Simulation summary

compound; symmetry; system; theory; remark; result
Ti6Sn2O; P-3m1; isolated Ag solute atom; DFT (r2SCAN); it replaces Sn; "solution energy referenced to the solute chemical potential at saturation 0.46 eV; ΔV -3.3 Å³ per solute atom"
hexagonal TaB2; -; isolated Ag solute atom; DFT (r2SCAN); it replaces Ta; "solution energy referenced to the solute chemical potential at saturation 2.60 eV; ΔV 3.3 Å³ per solute atom; E_bind of the solute with its most strongly bound neighboring vacancy 0.28 eV"
NiPdSi2; P2_1/m; dilute substitutional boron on the silicon site; DFT (r2SCAN); -; "solution energy referenced to the solute chemical potential at saturation 1.41 eV; ΔV -6.6 Å³ per solute atom"
ScTi2N3; Immm; dilute Si solute; DFT (r2SCAN); it replaces Sc; "solution energy referenced to the solute chemical potential at saturation 2.35 eV; ΔV -6.0 Å³ per solute atom"
Cr2As; P-62m; isolated Si solute atom; DFT (r2SCAN); it replaces As; "solution energy referenced to the solute chemical potential at saturation -0.26 eV; ΔV -3.3 Å³ per solute atom"
Nb4AlC3; P6_3/mmc; isolated Cu solute atom; DFT (r2SCAN); it replaces Al; "solution energy referenced to the solute chemical potential at saturation 0.80 eV; ΔV -1.8 Å³ per solute atom"
L21 Co2FeAl; -; isolated As solute atom; DFT (r2SCAN); it replaces Al; "solution energy referenced to the solute chemical potential at saturation -0.13 eV; ΔV 1.9 Å³ per solute atom"
WFe2 Laves phase; -; isolated Si solute atom; DFT (r2SCAN); it replaces Fe; "solution energy referenced to the solute chemical potential at saturation -0.48 eV; ΔV -2.6 Å³ per solute atom"
hP12-WB2; P63/mmc; dilute Zr solute on W's site; DFT (r2SCAN); -; "solution energy referenced to the solute chemical potential at saturation 1.17 eV; ΔV 4.9 Å³ per solute atom"
Ti2AlN; P6_3/mmc; isolated Cu solute atom; DFT (r2SCAN); it replaces Al; "solution energy referenced to the solute chemical potential at saturation 0.51 eV; ΔV -1.1 Å³ per solute atom"
YPd5Al2; I4/mmm; isolated Sc solute atom; DFT (r2SCAN); it replaces Y; "solution energy referenced to the solute chemical potential at saturation 0.08 eV; ΔV -5.7 Å³ per solute atom"
W5Si3; I4/mcm; dilute Co solute; DFT (r2SCAN); it replaces Si; "solution energy referenced to the solute chemical potential at saturation 0.14 eV; ΔV -0.9 Å³ per solute atom"
BaIrP; P213; dilute Nb solute; DFT (r2SCAN); it replaces P; "solution energy referenced to the solute chemical potential at saturation 2.72 eV; ΔV 15.2 Å³ per solute atom; impurity moment μ_imp 0.4 μB"
IrPdB; Fdd2; isolated Y solute atom; DFT (r2SCAN); it replaces Pd; "solution energy referenced to the solute chemical potential at saturation 0.45 eV; ΔV 9.1 Å³ per solute atom"
NbSiAs; P4/nmm; isolated V solute atom; DFT (r2SCAN); it replaces Nb; "solution energy referenced to the solute chemical potential at saturation 0.26 eV; ΔV -5.2 Å³ per solute atom"
orthorhombic Ni2Si; -; isolated Te solute atom; DFT (r2SCAN); it replaces Si; "solution energy referenced to the solute chemical potential at saturation 2.10 eV; ΔV 11.0 Å³ per solute atom"